{"formula": "hexagonal MoBr3", "sg": "No. 193", "case": "evaluated at temperature T = 300 K", "xc": "r²SCAN+U+rVV10", "median speed (heat carriers along the worst direction) [km/s]": 0.87, "median lifetime (heat carriers along the worst direction) [ps]": 7.6}
{"formula": "monoclinic VHfO4", "sg": "No. 12", "xc": "HSE", "sizes of the largest moments within atomic spheres (V) [μB]": 0.73}